{"compound": "Y2AuSi2", "space_group": "C2/m", "method": "DFT-r2SCAN", "resistivity × MFP, worst axis [×10⁻¹⁶ Ω m²]": 29.6, "charge-current spin polarization Pj [%]": 22}
{"compound": "Sr6Bi3I2Br", "space_group": "C2/m", "method": "PET-OMat-S (machine-learned potential)", "mean atomic volume [Å^3/atom]": 41.2}
{"compound": "NiRuAl2", "space_group": "P4/mmm", "method": "DFT-r2SCAN", "principal component of the electric field gradient at the nickel site [×10²¹ V/m²]": -3.34, "Ni quadrupolar asymmetry parameter ηQ": 0.00, "unsigned quadrupole coupling constant (QCC) of Ni [MHz]": 13.1, "highest Ni NQR frequency [MHz]": 6.53, "principal component of the electric field gradient at the ruthenium site [×10²¹ V/m²]": 3.25, "Ru quadrupolar asymmetry parameter ηQ": 0.00}
{"compound": "Zn2SiF8", "space_group": "C2/m", "system": "at 300 K", "method": "DFT-r2SCAN", "frequency ω at which the normalized cumulative κL of 100 nm grains reaches 50% [cm⁻¹]": 74, "frequency ω at which the normalized cumulative κL of 100 nm grains reaches 90% [cm⁻¹]": 218}
{"compound": "Ta4GaSi", "space_group": "I422", "system": "on the lattice of Zr4GaSi", "method": "HISS", "density of states within about 0.2 eV of the Fermi energy [states/eV per atom]": 0.454}
{"compound": "Hf2Co2Al", "space_group": "Immm", "method": "DFT-r2SCAN", "principal component of the electric field gradient at the hafnium site [×10²¹ V/m²]": -4.33, "Hf quadrupolar asymmetry parameter ηQ": 0.26, "unsigned quadrupole coupling constant (QCC) of Hf [MHz]": 353, "highest Hf NQR frequency [MHz]": 75.1, "principal component of the electric field gradient at the cobalt site [×10²¹ V/m²]": 4.66, "Co quadrupolar asymmetry parameter ηQ": 0.18}
{"compound": "C11H11NO4", "space_group": "P2_1", "method": "r²SCAN+rVV10", "principal component of the electric field gradient at the nitrogen site [×10²¹ V/m²]": -8.58, "N quadrupolar asymmetry parameter ηQ": 0.26, "unsigned quadrupole coupling constant (QCC) of N [MHz]": 4.24, "highest N NQR frequency [MHz]": 3.46}
{"compound": "wurtz-stannite Cu2HgSiSe4", "method": "r²SCAN + SOC", "remark": "The undoped crystal's own electrons and holes change the coefficient by 10 μV/K or more up to 10¹⁹ per cm³ at 600 K and up to 10²⁰ at 900 K, and the second set's often at heavier doping and lower temperature too. Those values, of which some even have their sign reversed, hang on the gap, and on giving electrons and holes the same relaxation time. r2SCAN usually makes a gap too narrow. HSE06 gives these bands a gap of 1.01 eV", "undoped c-axis Seebeck coefficient at room temperature [uV/K]": -454, "undoped c-axis Seebeck coefficient at 600 K [uV/K]": -229, "undoped c-axis Seebeck coefficient at 900 K [uV/K]": -159}
{"compound": "gallium nitride", "system": "F_i–Sc_Ga complex", "method": "DFT-HSE06", "remark": "Sc_Ga–F_i(+1) can rearrange into a lower defect; Sc_Ga–F_i can rearrange into a lower defect; the host may rearrange around Sc_Ga–F_i(+1); shallow levels aren't counted", "highest stable q [e]": 1}
{"compound": "rock-salt MnN", "space_group": "Fm-3m", "method": "r²SCAN + SOC", "orbital moment per N atom (M ∥ a) [Bohr magnetons]": 0.000}
{"compound": "MgZn2S2Se", "space_group": "P3m1", "method": "PET-MAD-S 1.6 (machine-learned potential)", "lowest zone-centre optic mode frequency (negative when imaginary) [cm⁻¹]": 58.29}
{"compound": "Ag2HgSiS2Se2", "space_group": "Fmm2", "method": "DFT (LDA)", "formation enthalpy [eV/atom]": -0.31}
{"compound": "potassium tetraselenoantimonate", "space_group": "R3c", "method": "r²SCAN+rVV10 shifted to the HSE06 gap", "calculated absorption onset energy minus bandgap [eV]": 0.41, "energy at which direct absorption first reaches 10 per micrometre [eV]": 3.06, "direct absorption coefficient at 589 nm [per μm]": 0.00, "theoretical maximum power conversion efficiency of a 0.5 μm thick solar cell from direct absorption [%]": 6.8}
{"compound": "Zn2SnGeN4", "space_group": "I-4", "system": "neutral point defect V_Sn, Sn-rich", "method": "DFT-r2SCAN", "E_form [eV]": 6.70}
{"compound": "Ir3PdGe4", "space_group": "Pm", "method": "DFT-r2SCAN", "unscreened Drude plasma energy [eV]": 3.91, "lowest unscreened intraband plasma energy over electric-field directions [eV]": 2.18, "lowest plasmon frequency [eV]": 20.76, "opaque-surface solar absorptance α_sol [%]": 52, "daylight transmittance of a 10 nm film [%]": 27, "energy width ΔE of the hyperbolic window [eV]": 0.01}
{"compound": "YZrGe", "space_group": "P4/nmm", "method": "DFT-r2SCAN", "density of states at the Fermi energy [per eV per atom]": 0.67}